Computed values

PBEsol+DMFT run on W₃VSe₈ (P6̄m2), (101̄0) in-plane biaxial strain of -1.6% finished: electronic specific heat coefficient C_el/T = 13.88 mJ/(mol K²)
DFT (r2SCAN) run on Mg₈Pt₄B (Fd3̄m) finished: specific heat capacity at 300 K = 0.306 kJ/(kg K), electronic heat capacity = 3 J/(mol K)
DFT (r2SCAN) run on Zr₂V₆Sb₉ (P4/nmm) finished: energy above the ground-state hull = 56 meV atom⁻¹, E_coh = 4.01 eV per atom, total density of states (TDOS) at E_F = 0.53 per eV per atom, unrenormalised electronic heat capacity coefficient = 21.4 mJ/(mol K²), calculated density = 7.44 g cm⁻³, heat of formation with spin-orbit effects included = -0.346 eV per atom
DFT (r2SCAN) run on CaSc2AlO (P4/mmm) finished: energy above the ground-state hull = 79 meV atom⁻¹, E_coh = 4.76 eV per atom, total density of states (TDOS) at E_F = 0.49 per eV per atom, unrenormalised electronic heat capacity coefficient = 5.80 mJ/(mol K²), calculated density = 3.14 g cm⁻³
r2SCAN+rVV10 run on a-C-H-Si (28 at.% H and 21 at.% Si, balance C, 2.037 g/cc) (remark: a learned potential made the glass; the alloy has partly unmixed) finished: lattice vibrational entropy at 300 K = 1.009 k_B per atom, ZPE = 172 meV atom⁻¹
PBEsol+DMFT run on Ni₃Pt₄Cu (P4/mmm) finished: electronic specific heat coefficient C_el/T = 52.384 mJ/(mol K²)
PBEsol+DMFT run on MgTi₂C(112̄0) (R3m), t_film = 4.6 Å finished: electronic specific heat coefficient C_el/T = 11.844 mJ/(mol K²)
PBEsol+DMFT run on MoMnCoZn (F4̄3m) finished: electronic specific heat coefficient C_el/T = 2.820 mJ/(mol K²)
DFT (r2SCAN) run on Sc3Pd3Ge2Si (P-62m) finished: energy above the ground-state hull = 0.0 meV atom⁻¹, E_coh = 5.09 eV per atom, total density of states (TDOS) at E_F = 0.57 per eV per atom, unrenormalised electronic heat capacity coefficient = 12.15 mJ/(mol K²), calculated density = 6.90 g cm⁻³
r2SCAN+rVV10 run on a-Ge₀.₃₁As₀.₃₈Se₀.₃₁ (remark: a learned potential made the glass) finished: lattice vibrational entropy at 300 K = 4.58 k_B per atom, ZPE = 28.6 meV atom⁻¹
r2SCAN+U+rVV10 run on KAg₂MnBr₈ (P1̄) finished: energy above the ground-state hull = 62 meV atom⁻¹, total density of states (TDOS) at E_F = 0.36 per eV per atom, unrenormalised electronic heat capacity coefficient = 10.1 mJ/(mol K²), calculated density = 4.40 g cm⁻³
r2SCAN+rVV10 run on BiInSe₂ (R3m) finished: lattice vibrational entropy at 50 K = 42.4 J/(mol K), lattice vibrational entropy at 100 K = 94.4 J/(mol K), lattice vibrational entropy at 200 K = 158.0 J/(mol K), lattice vibrational entropy at 298 K = 196.8 J/(mol K), lattice vibrational entropy at 600 K = 266.0 J/(mol K), lattice vibrational entropy at 1000 K = 316.8 J/(mol K)
PBEsol+DMFT run on Sc4HfTiIn6 (I4/mmm), +2.25% biaxial strain in the (001) plane finished: electronic specific heat coefficient C_el/T = 33.82 mJ/(mol K²)
DFT (r2SCAN) run on 1H-CaAlSi (P-6m2) finished: C_V,m at 50 K = 15.9 J/(mol K), C_V,m at 100 K = 39.0 J/(mol K), C_V,m at 200 K = 59.4 J/(mol K), C_V,m at 298 K = 66.9 J/(mol K), C_V,m at 600 K = 72.6 J/(mol K), C_V,m at 1000 K = 74.1 J/(mol K)
DFT (r2SCAN) run on Sc3MnGa3Ge2 (P-62m) finished: energy above the ground-state hull = 25 meV atom⁻¹, E_coh = 4.14 eV per atom, total density of states (TDOS) at E_F = 0.52 per eV per atom, unrenormalised electronic heat capacity coefficient = 10.98 mJ/(mol K²), calculated density = 5.79 g cm⁻³
r2SCAN+U run on VAsO₂ (C2/m) finished: energy above the ground-state hull = 218 meV atom⁻¹, total density of states (TDOS) at E_F = 0.24 per eV per atom, unrenormalised electronic heat capacity coefficient = 2.24 mJ/(mol K²), calculated density = 5.33 g cm⁻³
DFT (r2SCAN) run on Hf₂Ti₃Sn (Fmmm) finished: energy above the ground-state hull = 62 meV atom⁻¹, E_coh = 5.17 eV per atom, total density of states (TDOS) at E_F = 0.61 per eV per atom, unrenormalised electronic heat capacity coefficient = 8.64 mJ/(mol K²), calculated density = 8.72 g cm⁻³, heat of formation with spin-orbit effects included = -0.168 eV per atom
DFT (r2SCAN) run on SrFeGe (P4/nmm) finished: energy above the ground-state hull = 160 meV atom⁻¹, E_coh = 3.77 eV per atom, total density of states (TDOS) at E_F = 0.05 per eV per atom, unrenormalised electronic heat capacity coefficient = 0.33 mJ/(mol K²), calculated density = 5.26 g cm⁻³
r2SCAN+rVV10 run on CuAlCl4 (Pna21) finished: lattice vibrational entropy at 50 K = 35.4 J/(mol K), lattice vibrational entropy at 100 K = 84.6 J/(mol K), lattice vibrational entropy at 200 K = 158.4 J/(mol K), lattice vibrational entropy at 298 K = 209.4 J/(mol K), lattice vibrational entropy at 600 K = 308.4 J/(mol K), lattice vibrational entropy at 1000 K = 383.4 J/(mol K)
DFT (r2SCAN) run on Hf₃AuIn₂ (P4/mmm) finished: energy above the ground-state hull = 43 meV atom⁻¹, E_coh = 4.88 eV per atom, total density of states (TDOS) at E_F = 0.55 per eV per atom, unrenormalised electronic heat capacity coefficient = 7.74 mJ/(mol K²), calculated density = 12.96 g cm⁻³, heat of formation with spin-orbit effects included = -0.342 eV per atom
DFT (r2SCAN) run on YPd4Ga8 (I4/mmm) finished: energy above the ground-state hull = 55 meV atom⁻¹, E_coh = 3.88 eV per atom, total density of states (TDOS) at E_F = 0.27 per eV per atom, unrenormalised electronic heat capacity coefficient = 8.3 mJ/(mol K²), calculated density = 8.43 g cm⁻³
r2SCAN+U+rVV10 run on K₂AgCuBr₅ (Cmc2₁) finished: energy above the ground-state hull = 33 meV atom⁻¹, total density of states (TDOS) at E_F = 0.60 per eV per atom, unrenormalised electronic heat capacity coefficient = 12.78 mJ/(mol K²), calculated density = 4.22 g cm⁻³
PET-MAD, harmonic, on a structure that the potential relaxed and DFT didn't run on CaLaO₂ (P3̄m1) finished: ω_upper/ω_lower of the lowest phonon gap (MLIP, 1 if none) = 1, ZPE (MLIP) = 45.3 meV atom⁻¹, vibrational entropy at 298 K by a learned potential = 99.6 J/(mol K)
PBEsol+DMFT run on Co₅Cu₃ (R3̄m), (0001) in-plane biaxial strain of +0.75% finished: electronic specific heat coefficient C_el/T = 178.56 mJ/(mol K²)